crystal & symmetry & system & functional & remark & result \\
\hline
Al$_2$ZnAu$_2$La & No. 164 & - & DFT-LDA & - & density of states within about 0.2 eV of the Fermi level 0.525 states/eV per atom \\
SnPd(11-20) slab & No. 194 & 4.1 Å thick & r2SCAN meta-GGA & doubtful & density of states within about 0.2 eV of the Fermi level 0.611 states/eV per atom \\
GaNi$_2$Cd & No. 123 & lattice parameters set to MgNi$_2$Ga values & WC & - & density of states within about 0.2 eV of the Fermi level 0.529 states/eV per atom; mean Fermi velocity 5.526 10⁵ m/s \\
HfTa$_2$C$_2$Si & No. 107 & - & r2SCAN+SOC & - & density of states within about 0.2 eV of the Fermi level 0.315 states/eV per atom \\
PtNi$_3$ & No. 194 & lattice parameters set to Ni$_3$Fe values & r2SCAN meta-GGA & - & density of states within about 0.2 eV of the Fermi level 1.248 states/eV per atom; spin polarisation near the Fermi level -77.45 %; largest spin moment on one atom 0.772 μB; orbital moment of the most magnetic element 0.018 μB \\
Sn$_2$AsTe & No. 166 & - & HSE06 hybrid DFT & - & density of states within about 0.2 eV of the Fermi level 0.495 states/eV per atom \\
InAgNi$_2$(10-10) slab & No. 164 & 14.6 Å thick & DFT-LDA & - & density of states within about 0.2 eV of the Fermi level 0.720 states/eV per atom \\
ZrWGe & P-62m & - & HSE03 & - & density of states within about 0.2 eV of the Fermi level 0.894 states/eV per atom \\
Co$_2$HfP$_2$(10-11) slab & No. 164 & 13.9 Å thick & r2SCAN+rVV10 & - & density of states within about 0.2 eV of the Fermi level 0.823 states/eV per atom \\
In$_5$Co$_4$Mn & No. 123 & - & optPBE-vdW & - & density of states within about 0.2 eV of the Fermi level 0.614 states/eV per atom; spin polarisation near the Fermi level -2.17 %; largest spin moment on one atom 2.992 μB \\
1T-PdSe$_2$ & - & - & r2SCAN meta-GGA & - & density of states within about 0.2 eV of the Fermi level 0.376 states/eV per atom \\
IrB2 & Pmmn & - & TASK & - & density of states within about 0.2 eV of the Fermi level 0.253 states/eV per atom \\
alpha-Pt$_3$Nb & - & ε$_{biax}$ = +1% in the (001) plane & TPSS & - & density of states within about 0.2 eV of the Fermi level 0.601 states/eV per atom \\
AlB2-type HfB2 & P6/mmm & - & r2SCAN+SOC & - & density of states within about 0.2 eV of the Fermi level 0.099 states/eV per atom \\
Pt$_6$CrP & No. 123 & - & optPBE-vdW & - & density of states within about 0.2 eV of the Fermi level 1.141 states/eV per atom; spin polarisation near the Fermi level 35.81 %; largest spin moment on one atom 2.934 μB \\
Cu$_4$Pd$_5$W(110) slab & No. 123 & 7.9 Å thick & HISS & - & density of states within about 0.2 eV of the Fermi level 0.345 states/eV per atom \\
GaZr$_2$(10-10) slab & No. 194 & 16.7 Å thick & r2SCAN+D3(BJ) & - & density of states within about 0.2 eV of the Fermi level 1.122 states/eV per atom \\
La2Co2AlSi & P4mm & - & HISS & - & density of states within about 0.2 eV of the Fermi level 0.345 states/eV per atom \\
Ga$_2$Ni$_2$Ge & No. 164 & - & DFT-LDA & - & density of states within about 0.2 eV of the Fermi level 0.253 states/eV per atom \\
NbHfC & P3m1 & on the lattice of NbWC & r2SCAN meta-GGA & - & density of states within about 0.2 eV of the Fermi level 0.701 states/eV per atom; mean Fermi velocity 3.701 10⁵ m/s; Drude plasma energy (mean over directions) 4.955 eV; Drude plasma energy (in the basal plane) 5.204 eV; Drude plasma energy (along c) 4.415 eV; resistivity times mean free path, ρλ (mean over directions) 8.695 10⁻¹⁶ Ω m² \\
Pd3Ag2Cu2 & C2/m & - & DFT-LDA & - & density of states within about 0.2 eV of the Fermi level 0.364 states/eV per atom \\
Cr$_2$NiScO$_6$ & No. 146 & -2.4% strain applied along the [11-20] axis & r2SCAN meta-GGA & - & density of states within about 0.2 eV of the Fermi level 0.418 states/eV per atom; spin polarisation near the Fermi level 99.99 %; largest spin moment on one atom 2.638 μB; energy relative to the unstrained cell 3.873 meV/atom; uniaxial stress, positive in tension -5.354 GPa \\
Hf4GaC2Te & P-6m2 & - & vdW-DF-cx & - & density of states within about 0.2 eV of the Fermi level 0.214 states/eV per atom \\
Rh$_2$IrHf & No. 123 & - & DFT-LDA & doubtful: the average over energy may be far from the value at the Fermi level itself, and can even change the other way & density of states within about 0.2 eV of the Fermi level 0.874 states/eV per atom \\